First-principles data

DFT-r2SCAN gives ScZr4In5 (space group P4/mmm) a per-atom electron population of the occupied Sc(3d) states of 1.8, a barycentre of the filled part of the Sc 3d band referenced to the Fermi energy of -1.37 eV, a per-atom electron population of the occupied Zr(4d) states of 3.1, a barycentre of the filled part of the Zr 4d band referenced to the Fermi energy of -1.57 eV, a per-atom electron population of the occupied In(5s) states of 1.1 and a barycentre of the filled part of the In 5s band referenced to the Fermi energy of -6.10 eV.
DFT-r2SCAN predicts that Ba3WO6 (space group P21/c) has a per-atom electron population of the occupied Ba(5p) states of 5.9, a Ba 5p-band center vs. VBM (occupied states) of -10.71 eV, a per-atom electron population of the occupied W(5d) states of 3.1, a W 5d-band center vs. VBM (occupied states) of -3.67 eV, a per-atom electron population of the occupied O(2p) states of 5.2 and an O 2p-band center vs. VBM (occupied states) of -1.70 eV.
DFT-r2SCAN predicts that tetragonal Ga<sub>3</sub>GeNi<sub>4</sub>Y<sub>2</sub> (space group P-4m2) has a per-atom electron population of the occupied Y(4d) states of 2.1, a barycentre of the filled part of the Y 4d band referenced to the Fermi energy of -2.62 eV, a per-atom electron population of the occupied Ni(3d) states of 8.9, a barycentre of the filled part of the Ni 3d band referenced to the Fermi energy of -2.03 eV, a per-atom electron population of the occupied Ga(4s) states of 1.2 and a barycentre of the filled part of the Ga 4s band referenced to the Fermi energy of -6.87 eV.
r2SCAN+U predicts that MgMnAsO6 (space group P-31c) has a per-atom electron population of the occupied O(2p) states of 4.9 and a barycentre of the filled part of the O 2p band referenced to the Fermi energy of -2.92 eV.
DFT-r2SCAN gives cubic Mo<sub>3</sub>NRu<sub>2</sub> (space group P4<sub>1</sub>32) a per-atom electron population of the occupied Mo(4d) states of 5.0, a barycentre of the filled part of the Mo 4d band referenced to the Fermi energy of -3.03 eV, a per-atom electron population of the occupied Ru(4d) states of 7.1, a barycentre of the filled part of the Ru 4d band referenced to the Fermi energy of -3.13 eV, a per-atom electron population of the occupied N(2p) states of 4.0 and a barycentre of the filled part of the N 2p band referenced to the Fermi energy of -6.32 eV.
DFT-r2SCAN predicts that tetragonal ordered CuGa<sub>0.5</sub>Al<sub>0.5</sub>Se<sub>2</sub> (space group I-4) has a per-atom electron population of the occupied Se(4p) states of 4.7 and a Se 4p-band center vs. VBM (occupied states) of -3.87 eV.
r2SCAN+rVV10 gives tetragonal AuBi<sub>4</sub>Pd<sub>3</sub>Sr<sub>2</sub> (space group P-4m2) a per-atom electron population of the occupied Pd(4d) states of 9.4, a barycentre of the filled part of the Pd 4d band referenced to the Fermi energy of -3.03 eV, a per-atom electron population of the occupied Au(5d) states of 9.7, a barycentre of the filled part of the Au 5d band referenced to the Fermi energy of -4.85 eV, a per-atom electron population of the occupied Bi(6s) states of 1.8 and a barycentre of the filled part of the Bi 6s band referenced to the Fermi energy of -11.21 eV.
DFT-r2SCAN predicts that monoclinic Ba<sub>2</sub>Ga<sub>2</sub>Ge (space group C2/m) has a per-atom electron population of the occupied Ge(4s) states of 1.4, a barycentre of the filled part of the Ge 4s band referenced to the Fermi energy of -8.61 eV, a per-atom electron population of the occupied Ge(4p) states of 3.4 and a barycentre of the filled part of the Ge 4p band referenced to the Fermi energy of -2.54 eV.
r2SCAN+rVV10 gives trigonal ordered Cs<sub>0.5</sub>K<sub>0.5</sub>SnSb (space group P3m1) a per-atom electron population of the occupied Cs(5p) states of 5.9, a Cs 5p-band center vs. VBM (occupied states) of -10.13 eV, a per-atom electron population of the occupied K(3p) states of 6.0, a K 3p-band center vs. VBM (occupied states) of -15.14 eV, a per-atom electron population of the occupied Sn(5s) states of 1.6 and a Sn 5s-band center vs. VBM (occupied states) of -6.99 eV.
DFT-r2SCAN gives PtCd2Ga (space group P63/mmc) a per-atom electron population of the occupied Ga(4p) states of 2.8 and a barycentre of the filled part of the Ga 4p band referenced to the Fermi energy of -3.55 eV.
DFT-r2SCAN gives La4SnCSb (space group Cmcm) a per-atom electron population of the occupied La(5d) states of 1.9, a per-atom electron population of the occupied La(4f) states of 0.2, a barycentre of the filled part of the La 4f band referenced to the Fermi energy of -1.63 eV, a per-atom electron population of the occupied Sn(5s) states of 1.4, a barycentre of the filled part of the Sn 5s band referenced to the Fermi energy of -7.01 eV and a per-atom electron population of the occupied Sn(5p) states of 3.1.
DFT-r2SCAN gives Zr4ZnSnC2 (space group P-6m2) a per-atom electron population of the occupied Zr(4d) states of 3.0, a barycentre of the filled part of the Zr 4d band referenced to the Fermi energy of -2.37 eV, a per-atom electron population of the occupied Zn(3d) states of 9.9, a barycentre of the filled part of the Zn 3d band referenced to the Fermi energy of -6.70 eV, a per-atom electron population of the occupied Sn(5s) states of 1.4 and a barycentre of the filled part of the Sn 5s band referenced to the Fermi energy of -7.50 eV.
r2SCAN+rVV10 gives C10H2N4O8Pb3 (space group C2/c) a per-atom electron population of the occupied O(2p) states of 4.7, an O 2p-band center vs. VBM (occupied states) of -3.01 eV, a per-atom electron population of the occupied N(2p) states of 3.6, a N 2p-band center vs. VBM (occupied states) of -3.96 eV, a per-atom electron population of the occupied H(1s) states of 0.7 and a H 1s-band center vs. VBM (occupied states) of -6.54 eV.
DFT-r2SCAN gives LiMgPdSn-type CoCrFeGa a per-atom electron population of the occupied Cr(3d) states of 5.1, a barycentre of the filled part of the Cr 3d band referenced to the Fermi energy of -2.13 eV, a per-atom electron population of the occupied Fe(3d) states of 6.8, a barycentre of the filled part of the Fe 3d band referenced to the Fermi energy of -2.48 eV, a per-atom electron population of the occupied Co(3d) states of 7.8 and a barycentre of the filled part of the Co 3d band referenced to the Fermi energy of -2.20 eV.
DFT-r2SCAN predicts that tetragonal AsCaPd<sub>2</sub>Si (space group I4mm) has a per-atom electron population of the occupied Pd(4d) states of 9.3, a barycentre of the filled part of the Pd 4d band referenced to the Fermi energy of -3.58 eV, a per-atom electron population of the occupied Si(3p) states of 3.0, a barycentre of the filled part of the Si 3p band referenced to the Fermi energy of -3.83 eV, a per-atom electron population of the occupied As(4s) states of 1.6 and a barycentre of the filled part of the As 4s band referenced to the Fermi energy of -11.61 eV.
DFT-r2SCAN predicts that trigonal ordered Ba<sub>1.5</sub>Sr<sub>0.5</sub>TcN<sub>3</sub> (space group P-3m1) has a per-atom electron population of the occupied Ba(5p) states of 6.0, a Ba 5p-band center vs. VBM (occupied states) of -12.81 eV, a per-atom electron population of the occupied Tc(4d) states of 5.0, a Tc 4d-band center vs. VBM (occupied states) of -3.61 eV, a per-atom electron population of the occupied N(2p) states of 4.2 and a N 2p-band center vs. VBM (occupied states) of -2.57 eV.
r2SCAN+rVV10 predicts that Ba3In8Bi3 (space group Immm) has a per-atom electron population of the occupied Bi(6s) states of 1.8, a barycentre of the filled part of the Bi 6s band referenced to the Fermi energy of -10.75 eV, a per-atom electron population of the occupied Bi(6p) states of 3.4 and a barycentre of the filled part of the Bi 6p band referenced to the Fermi energy of -2.62 eV.
DFT-r2SCAN predicts that cubic CuRhScZr (space group F-43m) has a per-atom electron population of the occupied Sc(3d) states of 1.8, a barycentre of the filled part of the Sc 3d band referenced to the Fermi energy of -2.39 eV, a per-atom electron population of the occupied Zr(4d) states of 3.1, a barycentre of the filled part of the Zr 4d band referenced to the Fermi energy of -2.45 eV, a per-atom electron population of the occupied Rh(4d) states of 8.3 and a barycentre of the filled part of the Rh 4d band referenced to the Fermi energy of -3.03 eV.
DFT-r2SCAN predicts that monoclinic N<sub>6</sub>Rb<sub>2</sub>Re<sub>2</sub>Th (space group C2/m) has a per-atom electron population of the occupied Re(5d) states of 4.5, a Re 5d-band center vs. VBM (occupied states) of -3.76 eV, a per-atom electron population of the occupied N(2p) states of 4.0 and a N 2p-band center vs. VBM (occupied states) of -2.28 eV.
r2SCAN+rVV10 predicts that hexagonal Hg<sub>2</sub>IKO<sub>2</sub> (space group P6<sub>2</sub>22) has a per-atom electron population of the occupied I(5p) states of 5.7 and an I 5p-band center vs. VBM (occupied states) of -0.97 eV.
DFT-r2SCAN gives orthorhombic Ca<sub>4</sub>P<sub>5</sub>Pd<sub>5</sub> (space group Cmcm) a per-atom electron population of the occupied Pd(4d) states of 9.3, a barycentre of the filled part of the Pd 4d band referenced to the Fermi energy of -3.49 eV, a per-atom electron population of the occupied P(3p) states of 4.1 and a barycentre of the filled part of the P 3p band referenced to the Fermi energy of -3.62 eV.
DFT-r2SCAN predicts that rhombohedral Au<sub>3</sub>F<sub>12</sub>La (space group R-3c) has a per-atom electron population of the occupied La(5d) states of 0.8, a La 5d-band center vs. VBM (occupied states) of -3.86 eV, a per-atom electron population of the occupied La(4f) states of 0.2, a La 4f-band center vs. VBM (occupied states) of -2.93 eV, a per-atom electron population of the occupied Au(5d) states of 8.6 and an Au 5d-band center vs. VBM (occupied states) of -2.68 eV.
r2SCAN+U gives CaMnAmTiO6 (space group Pc) a per-atom electron population of the occupied Mn(3d) states of 4.9, a Mn 3d-band center vs. VBM (occupied states) of -4.63 eV, a per-atom electron population of the occupied Am(6d) states of 1.2, an Am 6d-band center vs. VBM (occupied states) of -4.75 eV, a per-atom electron population of the occupied Am(5f) states of 6.2 and an Am 5f-band center vs. VBM (occupied states) of -0.81 eV.
DFT-r2SCAN gives monoclinic AgLa<sub>6</sub>Zn<sub>3</sub> (space group P2<sub>1</sub>/m) a per-atom electron population of the occupied Zn(3d) states of 9.9 and a barycentre of the filled part of the Zn 3d band referenced to the Fermi energy of -7.05 eV.
DFT-r2SCAN predicts that rhombohedral Ir<sub>2</sub>La<sub>6</sub>NRh (space group R3) has a per-atom electron population of the occupied La(5d) states of 1.9, a barycentre of the filled part of the La 5d band referenced to the Fermi energy of -2.22 eV, a per-atom electron population of the occupied La(4f) states of 0.2, a barycentre of the filled part of the La 4f band referenced to the Fermi energy of -2.14 eV, a per-atom electron population of the occupied Rh(4d) states of 8.4 and a barycentre of the filled part of the Rh 4d band referenced to the Fermi energy of -2.39 eV.
r2SCAN+rVV10 gives C10H9NO6Zn (space group P-1) a per-atom electron population of the occupied N(2p) states of 4.1, a N 2p-band center vs. VBM (occupied states) of -6.89 eV, a per-atom electron population of the occupied H(1s) states of 0.7, a H 1s-band center vs. VBM (occupied states) of -5.94 eV, a per-atom electron population of the occupied Zn(3d) states of 9.9 and a Zn 3d-band center vs. VBM (occupied states) of -4.26 eV.
DFT-r2SCAN gives Gd3InO6 (space group R-3) a per-atom electron population of the occupied Gd(5d) states of 1.2, a Gd 5d-band center vs. VBM (occupied states) of -2.05 eV, a per-atom electron population of the occupied Gd(4f) states of 7.1, a Gd 4f-band center vs. VBM (occupied states) of -1.96 eV, a per-atom electron population of the occupied In(5s) states of 0.6 and an In 5s-band center vs. VBM (occupied states) of -4.99 eV.
r2SCAN+U+rVV10 gives BeInVF6 (space group P1) a per-atom electron population of the occupied F(2p) states of 5.6 and a F 2p-band center vs. VBM (occupied states) of -5.09 eV.
DFT-r2SCAN gives orthorhombic HO<sub>4</sub>RbSe (space group P2<sub>1</sub>2<sub>1</sub>2<sub>1</sub>) a per-atom electron population of the occupied O(2p) states of 4.9 and an O 2p-band center vs. VBM (occupied states) of -1.88 eV.
DFT-r2SCAN gives orthorhombic BTiV (space group Cmcm) a per-atom electron population of the occupied Ti(3d) states of 2.9, a barycentre of the filled part of the Ti 3d band referenced to the Fermi energy of -1.92 eV, a per-atom electron population of the occupied V(3d) states of 3.8, a barycentre of the filled part of the V 3d band referenced to the Fermi energy of -1.56 eV, a per-atom electron population of the occupied B(2p) states of 2.7 and a barycentre of the filled part of the B 2p band referenced to the Fermi energy of -3.60 eV.
r2SCAN+rVV10 predicts that orthorhombic Cl<sub>7</sub>K<sub>2</sub>RbSn<sub>2</sub> (space group Imm2) has a per-atom electron population of the occupied Sn(5p) states of 1.5, a per-atom electron population of the occupied Cl(3p) states of 5.6 and a Cl 3p-band center vs. VBM (occupied states) of -2.80 eV.
r2SCAN+U gives Cs2PuO2Br4 (space group P21/c) a per-atom electron population of the occupied Cs(5p) states of 6.0, a Cs 5p-band center vs. VBM (occupied states) of -6.44 eV, a per-atom electron population of the occupied Pu(6d) states of 1.7, a Pu 6d-band center vs. VBM (occupied states) of -3.02 eV, a per-atom electron population of the occupied Pu(5f) states of 4.9 and a Pu 5f-band center vs. VBM (occupied states) of -2.27 eV.